Computed values

Cd5Hg3S7Te (Cm, no. 8) was studied in DFT-r2SCAN, where its calculated band gap equals 0.6 eV.